Computed values

Ni2V3Si in No. 227 by DFT-r2SCAN -> shear modulus 110.3 GPa, modulus of elasticity 279 GPa
Pt6FeTm in No. 123 by DFT-r2SCAN -> shear modulus 86 GPa, modulus of elasticity 229 GPa
cubic dititanium carbide by DFT-r2SCAN -> shear modulus 79.9 GPa, modulus of elasticity 203 GPa, Poisson's ratio ν 0.27, ρ_calc 4.47 g cm⁻³, B 148 GPa, universal elastic anisotropy index 1.7
Cu2Ni3 in No. 166 by DFT-r2SCAN -> shear modulus 84.1 GPa, modulus of elasticity 221 GPa, Poisson's ratio ν 0.31, ρ_calc 9.28 g cm⁻³, B 194 GPa, universal elastic anisotropy index 1.3